Calculated properties

| Crystal | Space group | System | Functional | Remark | Result |
|---|---|---|---|---|---|
| W₃Ta electrode on amorphous hafnium oxide | - | - | r²SCAN with HSE06 band edges | a learned potential made the glass; doubtful | hole barrier 4.06 eV |
| LiCrF₆ | P1̄, no. 2 | (001) facet | r²SCAN+U+rVV10 | - | surface ionization energy 8.97 eV |
| C11b tungsten silicide | - | Si vacancy hopping, path: the easiest that leads in all three directions | r²SCAN on a learned potential's paths | - | migration barrier in all three directions 1.33 eV |
| ZrSnO₄ | Cmmm, no. 65 | (1+1) SL | SCAN+rVV10 | - | mean electron effective mass 0.39 electron masses |
| Al₂Te₄O₁₁ | P2₁/c, no. 14 | - | r2SCAN | - | elastic constant (C44) 54.9 GPa; elastic constant (C55) 37.2 GPa; elastic constant (C66) 32.6 GPa; elastic constant (C15) 4.6 GPa; elastic constant (C25) -7.5 GPa; elastic constant (C35) -16.5 GPa |
| Ba₂Cu₇(AsO₄)₆ | P1̄, no. 2 | - | r2SCAN | - | hole mass (at 7° from [10−1]) 6.6 m_e; hole mass (at 29° from the normal to the bc plane) 21 m_e; hole mass (at 15° from b) 46 m_e |
| LiCu(SO4)F | C2/c | - | r²SCAN+U | - | energy above hull 4 meV/atom; density 3.53 g/cm³ |
| LiCu₂AsS₄ | I4̄2m, no. 121 | - | HSE06 | - | calculated band gap 1.70 eV |
| iron(II) orthogermanate | I4₁/a, no. 88 | - | r²SCAN+U and PBEsol+U | - | strongest infrared line 659 cm-1; strongest infrared line's intensity 1299 km/mol; total infrared intensity 4213 km/mol; highest polar longitudinal frequency 743 cm-1 |
| wurtzite Ge₀.₅Si₀.₅ | - | - | r2SCAN | - | rms displacement along one axis at 0 K (Ge) 0.040 Å; rms displacement along one axis at 0 K (Si) 0.048 Å |
| Sc4P3Se | I4/mmm | - | HSE12s | - | calculated band gap 0.00 eV |
| Zr₅O₂N | C2/c, no. 15 | - | r2SCAN | - | absorption of a small sphere in water (400 to 700 nm) 16 μm²/μm³; absorption of a small sphere in water (700 to 1350 nm) 5.3 μm²/μm³ |
| Cs₄CaMn₃Cl₁₂ | Im3̄m, no. 229 | - | r²SCAN+U+rVV10 shifted to the HSE06 gap | - | onset of direct absorption at 10 per μm 5.93 eV; direct absorption at 589 nm 0.00 per μm; efficiency of an ideal solar cell 0.5 μm thick by direct absorption 0.0 % |
| Ti7AlO12 | P1 | - | r2SCAN | - | mean distance from Ti to its 6 nearest neighbours 2.066 Å |
| lanthanum nickel borocarbide | I4/mmm, no. 139 | - | PBEsol+SOC | - | density of states within about 0.2 eV of the Fermi level 0.371 states/eV per atom |
| protactinium(IV) chloride | I4₁/amd, no. 141 | - | r²SCAN+rVV10 | - | highest phonon frequency 325 cm-1; mean phonon frequency 157 cm-1; Debye temperature of the mean phonon frequency 301 K; widest phonon gap 9 cm-1; zero point energy 29.1 meV/atom; isochoric specific heat at 298 K 0.315 J/(g K) |
| ScNiRhPt | Pmmm, no. 47 | - | r2SCAN | - | calculated band gap 0.00 eV |
| Ba₃Au₂In₉ | Immm, no. 71 | - | r2SCAN | - | formation energy -0.52 eV per atom |
| SrInSnH | P3m1 | - | r²SCAN+rVV10 | - | quadrupole coupling size (H) 0.023 MHz; highest NQR line (H) 0.017 MHz |
| Al₆Ge₅(112̄0) [R3̄c] on a Ba₂NF(0001) [R3̄m] substrate | - | - | r²SCAN+rVV10 | - | work of separation 1.34 J/m²; shortest distance across 1.75 Å; interface dipole 1.88 eV |
| BaCeI4 | C2/c | - | r²SCAN+U | - | plasma frequency 0.43 eV; rms Fermi velocity 0.75 ×10⁵ m/s; resistivity times mean free path 289 ×10⁻¹⁶ Ω m²; lowest plasma frequency 0.03 eV; highest plasma frequency 0.74 eV; resistivity times mean free path along best axis 97.6 ×10⁻¹⁶ Ω m² |
| amorphous Ta₁₉.₁Al₆.₉Si₅.₃O₆₈.₇ | - | - | r²SCAN+rVV10 | a learned potential made the glass | density 5.952 g/cm³; Young's modulus 88.752 GPa; mean coordination of the cations 5.000; mean bond length 1.874 Å; formation energy -3.023 eV/atom |
| β-Ga2O3/β-Al1.25Ga0.75O3 on β-AlGaO3(010) | - | - | a dielectric-dependent hybrid + spin-orbit coupling | this method failed a lab check: barrier for holes | hole barrier from the first layer into the second 0.0816 eV |
| CsRbIrF₆ | P312, no. 149 | - | r2SCAN | - | electron mass (in the ab plane) 49 m_e; electron mass (along c) 16 m_e |